Formula & Theory & Mean Bader basin volume (Mn) [Å³] & Mean Bader basin volume (Sn) [Å³] & Mean Bader basin volume (B) [Å³] & Mean Bader basin volume (O) [Å³] \\
\hline
tusionite (MnSn(BO$_{3}$)$_{2}$) & r2SCAN+U & 10.0 & 9.7 & 1.5 & 13.1 \\